Computed values

* orthorhombic ZnScAlO₄ (space group No. 74): hybrid DFT (HSE06) calculated least direct gap 5.20 eV, calculated band gap with spin-orbit coupling 5.19 eV
* orthorhombic LaScZn₃ (space group No. 63): DFT (r2SCAN) states at the Fermi level 0.74 per eV per atom
* VCr3MnSn (space group P3m1): DFT (r2SCAN) bulk modulus 95 GPa
* NbNi4Au (space group F-43m): DFT (r2SCAN) density 11.64 g/cm³, energy above competing phases -33 meV/atom, states at Fermi level 0.60 per eV per atom
* melt-quenched amorphous Mg₇₀Ag₁₅Cu₁₅: DFT (r2SCAN) (remark: a learned potential made the glass) harmonic heat capacity (100 K) 0.361 J/(g K), harmonic heat capacity (150 K) 0.458 J/(g K), harmonic heat capacity (200 K) 0.506 J/(g K), harmonic heat capacity (250 K) 0.531 J/(g K), harmonic heat capacity (300 K) 0.546 J/(g K), harmonic heat capacity (400 K) 0.562 J/(g K)
* cubic Sc₂O₃, F_O-Mg_Sc complex: PBE0 (remark: a level of F_O–Mg_Sc(-2) may be missing) metastable transition level above valence band (-1/-2) 6.00 eV
* P4/nmm SrHCl(001) on I4/mmm La2O2Te(101): r²SCAN+rVV10 with HSE06 band edges valence offset (film less substrate) -3.78 eV, conduction offset (film less substrate) -1.35 eV
* trigonal PdPtTeO₆ (space group No. 163): DFT (r2SCAN) electron density of states mass 4.9 m_e, effective density of conduction states at 300 K 2.7e+20 per cm³, distance to the next conduction band of its spin 0.20 eV, hole mass 4.3 m_e, hole density of states mass 14 m_e, effective density of valence states at 300 K 1.3e+21 per cm³
* Sn4AsSe3 (space group I4/mmm): r²SCAN+rVV10 shear modulus 26.7 GPa, Young's modulus 69.6 GPa, Poisson ratio 0.31, density 6.32 g/cm³, hydrostatic bulk modulus 59.5 GPa, universal anisotropy index 2.1
* C5H8LiNO4 (space group P212121): r²SCAN+rVV10 distance to the next valence band 0.00 eV
* W2VMo (space group Fm-3m): BEEF-vdW (remark: without LO-TO splitting) highest zone-center phonon 286 cm-1
* monoclinic C₃H₅N₅O₃Zn (space group No. 9): r²SCAN+rVV10 electron density of states mass 2.3 m_e, effective density of conduction states at 300 K 8.8e+19 per cm³, distance to the next conduction band 0.06 eV, hole mass 11 m_e, hole density of states mass 20 m_e, effective density of valence states at 300 K 2.2e+21 per cm³
* orthorhombic Nb₅In₃ (space group No. 65), in the Hf₅In₃ lattice: HISS calculated band gap 0.00 eV
* orthorhombic Sr₂CrO₄ (space group No. 62): r²SCAN+U mean Bader charge (Sr) 1.62 e, mean Bader charge (Cr) 1.90 e, mean Bader charge (O) -1.29 e
* monoclinic Sc₆TeSe₄ (space group No. 12): r²SCAN+rVV10 volume 21.8 Å³/atom
* cubic VMoCr₂ (space group No. 216): DFT (r2SCAN) mean Bader basin volume (V) 11.1 Å³, mean Bader basin volume (Mo) 17.9 Å³, mean Bader basin volume (Cr) 12.7 Å³
* trigonal PbScPuO₆ (space group No. 163): r²SCAN+U field gradient Vzz (O) 4.84 ×10²¹ V/m², field gradient's asymmetry (O) 0.41, quadrupole coupling size (O) 3.00 MHz, highest NQR line (O) 0.872 MHz
* Al (100)–1L InSe interface: r²SCAN+rVV10 unrelaxed work of separation 0.298 J/m², spacing 3.312 Å, work function of the contact 4.403 eV, change of vacuum level on adding the sheet 0.030 eV
* trigonal CaMg₂P₂ (space group No. 164): MACE-MPA-0 (machine-learned potential) bulk modulus 64 GPa
* monoclinic C₁₆H₁₄Cl₂Cu₂N₂O₂ (space group No. 14): r²SCAN+rVV10 shifted to the HSE06 gap refractive index at long wavelengths 1.87, electronic permittivity 3.51, refractive index at 589 nm 1.97, birefringence at long wavelengths 0.194, birefringence at 589 nm 0.254, Abbe number 8.2
* CuAu-ordered Ga₂SbAs (space group No. 115): DFT (r2SCAN) density 5.42 g/cm³, energy above competing phases 35 meV/atom, cohesive energy 3.08 eV/atom
* orthorhombic MgCd₂O₃ (space group No. 63): hybrid DFT (HSE06) calculated least direct gap 2.54 eV
* orthorhombic Ca₃GaAs₃ (space group No. 64): r²SCAN+rVV10 band centre from the valence band top (filled shells, As 4p) -1.83 eV
* rhombohedral Bi₆SnTe₁₀ (space group No. 166): r²SCAN+rVV10 elastic constant (C11) 71.6 GPa, elastic constant (C12) 18.8 GPa, elastic constant (C13) 19.8 GPa, elastic constant (C33) 34.7 GPa, elastic constant (C44) 22.1 GPa, elastic constant (C14) -11.4 GPa